DFT results

## SnZnSbAs [Cc, No. 9], positive charge carriers (holes)
r2SCAN with spin–orbit coupling results
remark: The undoped crystal's own electrons and holes change the coefficient by 10 μV/K or more up to 10¹⁸ per cm³ at 300 K, up to 10¹⁹ at 600 K and up to 10¹⁹ at 900 K, and the second set's often at heavier doping and lower temperature too. Those values, of which some even have their sign reversed, hang on the gap, and on giving electrons and holes the same relaxation time. r2SCAN usually makes a gap too narrow. HSE06 gives these bands a gap of 0.45 eV
highest power factor over relaxation time (with a coefficient of at least 100 microvolt per K, 300 K): 3.6 ×10¹⁰ W/(m K² s)
highest power factor over relaxation time (with a coefficient of at least 100 microvolt per K, 600 K): 16 ×10¹⁰ W/(m K² s)
highest power factor over relaxation time (with a coefficient of at least 100 microvolt per K, 900 K): 38 ×10¹⁰ W/(m K² s)

## SiP$_{2}$O$_{7}$ [P6$_{3}$/m, No. 176], n-type carriers
r2SCAN with spin–orbit coupling results
highest power factor over relaxation time (300 K): 3.1 ×10¹⁰ W/(m K² s)
highest power factor over relaxation time (600 K): 8.4 ×10¹⁰ W/(m K² s)
highest power factor over relaxation time (900 K): 16 ×10¹⁰ W/(m K² s)

## SnS$_{2}$ [R$\bar{3}$m, No. 166], positive charge carriers (holes)
r2SCAN with spin–orbit coupling results
highest power factor over relaxation time (300 K): 78 ×10¹⁰ W/(m K² s)
highest power factor over relaxation time (600 K): 120 ×10¹⁰ W/(m K² s)
highest power factor over relaxation time (900 K): 130 ×10¹⁰ W/(m K² s)

## CsCl-type TlI, n-type carriers
HSE06 with spin–orbit coupling results
highest power factor over relaxation time (300 K): 2.1 ×10¹⁰ W/(m K² s)
highest power factor over relaxation time (600 K): 5.7 ×10¹⁰ W/(m K² s)
highest power factor over relaxation time (900 K): 10 ×10¹⁰ W/(m K² s)

## double perovskite NbHoBa$_{2}$O$_{6}$, n-type carriers
DFT-HSE06 results
highest power factor over relaxation time (300 K): 37 ×10¹⁰ W/(m K² s)
highest power factor over relaxation time (600 K): 75 ×10¹⁰ W/(m K² s)
highest power factor over relaxation time (900 K): 110 ×10¹⁰ W/(m K² s)

## LaH3 [Fm-3m], electrons
r2SCAN with spin–orbit coupling results
remark: The undoped crystal's own electrons and holes change the coefficient by 10 μV/K or more up to 10¹⁹ per cm³ at 300 K, up to 10²⁰ at 600 K and up to 10²⁰ at 900 K, and the second set's often at heavier doping and lower temperature too. Those values, of which some even have their sign reversed, hang on the gap, and on giving electrons and holes the same relaxation time. r2SCAN usually makes a gap too narrow. HSE06 gives these bands a gap of 0.21 eV
highest power factor over relaxation time (300 K): 29 ×10¹⁰ W/(m K² s)
highest power factor over relaxation time (600 K): 91 ×10¹⁰ W/(m K² s)
highest power factor over relaxation time (900 K): 150 ×10¹⁰ W/(m K² s)

## SrSc2O4 [Cmcm], electrons
r2SCAN with spin–orbit coupling results
highest power factor over relaxation time (300 K): 4.2 ×10¹⁰ W/(m K² s)
highest power factor over relaxation time (600 K): 11 ×10¹⁰ W/(m K² s)
highest power factor over relaxation time (900 K): 21 ×10¹⁰ W/(m K² s)

## SrZrV2O8 [P-3m1], holes
r2SCAN with spin–orbit coupling results
highest power factor over relaxation time (300 K): 8.3 ×10¹⁰ W/(m K² s)
highest power factor over relaxation time (600 K): 26 ×10¹⁰ W/(m K² s)
highest power factor over relaxation time (900 K): 38 ×10¹⁰ W/(m K² s)

## TeO3 [Pnna], holes
HSE06 with spin–orbit coupling results
highest power factor over relaxation time (300 K): 9.8 ×10¹⁰ W/(m K² s)
highest power factor over relaxation time (600 K): 22 ×10¹⁰ W/(m K² s)
highest power factor over relaxation time (900 K): 26 ×10¹⁰ W/(m K² s)

## AgCu2TaS4 [P-42m], holes
HSE06 with spin–orbit coupling results
highest power factor over relaxation time (300 K): 12 ×10¹⁰ W/(m K² s)
highest power factor over relaxation time (600 K): 32 ×10¹⁰ W/(m K² s)
highest power factor over relaxation time (900 K): 48 ×10¹⁰ W/(m K² s)

## SnZnAg$_{2}$Te$_{4}$ [I$\bar{4}$, No. 82], n-type carriers
HSE06 with spin–orbit coupling results
highest power factor over relaxation time (with a coefficient of at least 100 microvolt per K, 300 K): 4.0 ×10¹⁰ W/(m K² s)

## heterogenite-3R (CoO$_{2}$H), n-type carriers
HSE06 with spin–orbit coupling results
highest power factor over relaxation time (300 K): 27 ×10¹⁰ W/(m K² s)
highest power factor over relaxation time (600 K): 66 ×10¹⁰ W/(m K² s)
highest power factor over relaxation time (900 K): 92 ×10¹⁰ W/(m K² s)